Calculated properties

We ran r2SCAN+U+rVV10 on Co₂TeO₆ [P2₁/c] and found that its mass per unit volume is 5.95 g/cm^3 and its ΔE vs. competing phases is 98 meV atom⁻¹.
We ran r²SCAN on PdBO₂ [R3̄m] and found that its magnetization M is 0.00 Bohr magnetons per atom.
We ran PBEsol on HfTa₂NbC₄ [Cmmm] (+3% uniaxial strain parallel to [100]) and found that its theoretical E_g is 0.00 eV.
We ran r2SCAN+rVV10 on CsLa₂Ni₂Se₂ [R3̄m] and found that its magnetization M is 0.00 Bohr magnetons per atom.